According to r²SCAN+rVV10, the thallium plutonium titanium telluride Tl3Pu2TiTe6 [C2/m, no. 12] has a total spin moment of 11.00 μB/formula unit.
At the r²SCAN0 level, Zr5Ge3 [P63/mcm] shows a total spin moment of 0.00 μB/formula unit.
According to HISS, Fe2PtPd [P4/mmm] (remark: doubtful: the run may have ended in a false, metastable or unconverged electronic or spin state) has a net magnetic moment of 7.17 μB per formula unit.
According to r²SCAN, Ti4GaGe3Sb3Te [Pm] has a magnetic moment per formula unit of 0.00 μB.
At the r²SCAN level, KInSiTe4 [I222, no. 23] shows a net magnetic moment of 0.00 μB per formula unit.
According to r²SCAN, Hf3MoZr2C2N4 [Amm2, no. 38] (remark: another spin order may be lower) has a net magnetic moment of 1.32 μB/formula unit.
According to r²SCAN, CuHgTeBr [Pmma, no. 51] has a magnetic moment per formula unit of 0.00 μB.
At the r²SCAN level, Cs2SeS [P31m, no. 157] shows a net magnetic moment of 0.00 μB per formula unit.
According to r²SCAN+rVV10, K2IrBr4F2 [C2/m, no. 12] has a total magnetic moment of 0.00 μB/formula unit.
According to r²SCAN0, alpha-BaHf(PO4)2 has a magnetic moment of 0.00 μB/formula unit.
According to PBEsol, the potassium silver oxide KAgO [Cmc21, no. 36] has a magnetic moment of 0.00 μB/formula unit.
At the r²SCAN level, the cesium niobium oxide CsNb4O6 [P4/mmm, no. 123] shows a net magnetisation per formula unit of 0.00 Bohr magnetons.
At the r²SCAN level, PtAu2 [P-3m1] shows a magnetic moment per formula unit of 0.00 μB.
At the r²SCAN level, BaLa4O6 [Cmcm] shows a magnetic moment per formula unit of 0.00 μB.
At the r²SCAN+rVV10 level, witherite (barium carbonate) [Pnma, no. 62] shows a total spin moment of 0.00 μB per formula unit.
According to r²SCAN, the thulium cobalt germanide TmCoGe2 [Cmcm, no. 63] (remark: 4f moments left out) has a net magnetisation per formula unit of 0.00 Bohr magnetons.
At the r²SCAN level, NaAlSiS4 [I-4, no. 82] shows a total magnetic moment of 0.00 μB per formula unit.
According to r²SCAN, the Cs-Pt-In compound CsPt3In4 [P4/mmm, no. 123] has a net moment of 0.00 μB/formula unit.
At the r²SCAN+rVV10 level, the Cs-Sr-Mg-Bi compound Cs2SrMgBi2 [P21/m, no. 11] shows a magnetic moment of 0.00 μB/formula unit.
At the r²SCAN level, the nickel zinc silicide Ni12ZnSi3 [P4/mmm, no. 123] shows a magnetic moment of 2.46 μB/formula unit.
According to PBEsol, NaCl-type lanthanum monobismuthide has a magnetic moment of 0.00 μB/formula unit.
At the r²SCAN+rVV10 level, Co4AlSi3 [Im-3m] shows a total magnetic moment of 3.18 μB/formula unit.
According to r²SCANh, the strontium cadmium oxide Sr3CdO4 [Pm-3m, no. 221] has a net magnetic moment of 0.00 μB per formula unit.
At the r²SCAN level, La2Re4AlSi3C2 [P4mm, no. 99] shows a total spin moment of 0.00 μB per formula unit.